Computed values

Formula, Space group, Functional, Result
TaVS5, I4mm, PBEsol, unit cell volume 432.6 Å³; number of atoms in the cell 14
W2Ni8Pt, "C2/m, #12", r2SCAN, unit cell volume 259.6 Å³; number of atoms in the cell 22
Re3CoOs, "Pmma, #51", r2SCAN, volume of the conventional unit cell (Z = 4) 275.0 Å³
ZnNbVO6, "Cm, #8", r2SCAN, cell volume V (Z = 2) 209.0 Å³